DFT results

With DFT (r2SCAN), we obtain for intermetallic BaSrAl4 [F-43m, no. 216] an electronic density of states near the Fermi level (within about 0.2 eV) of 0.490 states/eV per atom, a ħω_p (directional average) of 4.838 eV and a mean ρ0 × λ over crystal directions of 14.82 10⁻¹⁶ Ω m².
With DFT (r2SCAN), we obtain for Cs8Au5I [I-4] a resistivity–mean free path product along the worst axis of 90.5 ×10⁻¹⁶ Ω m².
With DFT (r2SCAN), we obtain for the (0 1 1) face of barium strontium molybdenum oxide Ba3SrMo4O16 [P1, no. 1] (terminated by 2 O, with 2 O and BaSrMo2 beneath, from the bulk band edges) a CBM depth below vacuum of 3.06 eV.
With DFT-PBEsol, we obtain for Rh4CuAl5 [P4/mmm] (-2.4% biaxial strain in the (001) plane) a mean atomic volume of 12.8 A^3/atom.
Calculations on InAlPSb [Pmm2, no. 25] (on the lattice of InGaPSb) with r²SCAN+D4 yield a calculated band gap of 0.66 eV.
With r²SCAN+rVV10, we obtain for Rb8Bi2Se [Immm] a mean Bader charge on rubidium atoms of 0.69 e, a mean Bader charge on bismuth atoms of -1.97 e and a mean Bader charge on selenium atoms of -1.56 e.
Calculations on intermetallic Y3Sc [Cmcm, no. 63] with DFT (r2SCAN) yield an Y 4d orbital occupancy per atom of 2.1, a DOS-weighted average of E − EF over occupied Y 4d states of -1.02 eV, a Sc 3d orbital occupancy per atom of 1.7 and a DOS-weighted average of E − EF over occupied Sc 3d states of -0.83 eV.
Calculations on intermetallic Sc4RhAl12 [Im-3m, no. 229] with DFT (r2SCAN) yield a R(450 nm) of 56 %, a R(550 nm) of 59 %, a R(633 nm) of 56 % and a R(650 nm) of 56 %.
With DFT-PBEsol, we obtain for ZrTlAl2 [P4/mmm] a single-crystal elastic constant C33 of 139.8 GPa, a single-crystal elastic constant C44 of 41.52 GPa and a VRH Poisson's ratio of 0.351.
Calculations on the magnesium nickel vanadium oxide Mg13Ni4VO18 [C2, no. 5] with r²SCAN+U yield a modulus of elasticity in shear of 127 GPa and a modulus of elasticity of 308 GPa.
With vdW-DF-cx, we obtain for vacancy-ordered double perovskite Cs2TeBr6 an E_form of -1.15 eV per atom.
With hybrid DFT (HSE06), we obtain for intermetallic InZrAg [P63/mmc, no. 194] a calculated band gap of 0.00 eV.
With r²SCAN+SOC, we obtain for LiMg2Tl [Fm-3m] (remark: The undoped crystal's own electrons and holes change the coefficient by 10 μV/K or more up to 10²¹ per cm³ at 300 K, up to 10²¹ at 600 K and up to 10²¹ at 900 K, and the second set's often at heavier doping and lower temperature too. Those values, of which some even have their sign reversed, hang on the overlap, and on giving electrons and holes the same relaxation time. r2SCAN can close a real gap. HSE06 gives these bands no gap) an intrinsic S at T = 300 K (DOS scattering model) of 4 uV/K, an intrinsic S at T = 600 K (DOS scattering model) of 7 uV/K and an intrinsic S at T = 900 K (DOS scattering model) of 11 uV/K.
Calculations on MgCd2Se2S [Cmc21] with r²SCAN+rVV10 yield an electric field gradient (EFG) Vzz at magnesium nuclei of -0.44 ×10²¹ V/m², a Mg-site field-gradient asymmetry parameter of 0.80, an unsigned quadrupole coupling constant (QCC) of Mg of 2.12 MHz, a highest Mg NQR frequency of 0.580 MHz, an electric field gradient (EFG) Vzz at cadmium nuclei of -1.29 ×10²¹ V/m² and a Cd-site field-gradient asymmetry parameter of 0.74.
With G0W0+BSE, we obtain for the cesium rubidium gold bromide Cs2Rb2AuBr3 [Cmmm, no. 65] an exciton binding energy (lowest direct state) of 1.651 eV, a lowest bright exciton energy of 4.458 eV and a n_BSE(589 nm) of 1.783.
Calculations on the calcium iridium phosphide CaIr2P2 [P3221, no. 154] (at 600 K) with DFT (r2SCAN) yield a cutoff frequency for 50% of the phonon heat transport of 47 1/cm and a cutoff frequency for 90% of the phonon heat transport of 104 1/cm.
With DFT (r2SCAN), we obtain for intermetallic YMgAg4 [C2/m, no. 12] an Y 4d contribution to N(EF) in states per eV per Y atom of 1.02 and an Ag 4d contribution to N(EF) in states per eV per Ag atom of 0.035.
With r²SCAN+rVV10, we obtain for NH4TlCl4 [I41/a, no. 88] an electric field gradient (EFG) Vzz at thallium nuclei of 7.99 ×10²¹ V/m², a Tl-site field-gradient asymmetry parameter of 0.00, an electric field gradient (EFG) Vzz at nitrogen nuclei of 0.081 ×10²¹ V/m², a N-site field-gradient asymmetry parameter of 0.00, an unsigned quadrupole coupling constant (QCC) of N of 0.040 MHz and a highest N NQR frequency of 0.030 MHz.
With r²SCAN+rVV10, we obtain for the potassium thallium oxide KTlO [C2/m, no. 12] an energy above hull (E_hull) of 0.0 meV atom⁻¹, a crystal binding energy relative to isolated atoms of 3.17 eV per atom, a density of 6.32 g cm⁻³ and a heat of formation with spin-orbit effects included of -1.106 eV per atom.
With DFT-PBEsol, we obtain for hydrogen substituting for oxygen (site 1 of 4) in Gd3SbO7 [Cmcm, no. 63] (1 in 28) an a of 7.425 Å, a unit cell dimension b of 10.63 Å, a unit-cell parameter c of 7.570 Å, an avg. dopant–NN distance (4 neighbors) of 2.410 Å and a change in average atomic volume of 0.408 %.
With DFT (r2SCAN), we obtain for CdZn2SeTe2 [Cm, no. 8] an a of 14.41 Å, a unit cell dimension b of 12.91 Å and a unit-cell parameter c of 12.22 Å.
Calculations on the aluminum-carbon pair (Al_Si–C_N) in sinoite (Si2N2O) with PBE0 (remark: the host may rearrange around Al_Si–C_N(+2)) yield an E(+2/0) - E_VBM of 1.35 eV.
Calculations on the zirconium silicide Zr3Si [I4/mmm, no. 139] with N12 yield an electronic density of states near the Fermi level (within about 0.2 eV) of 0.967 states/eV per atom and a Fermi velocity averaged over the Fermi surface of 3.129 10⁵ m/s.
With PET-MAD-S 1.6 (machine-learned potential), we obtain for In2AlGaP2Sb2 [Cm] (-2.4% biaxial strain in the (010) plane) a frequency of the lowest Γ-point optical mode (negative values denote imaginary frequencies) of 43.23 1/cm.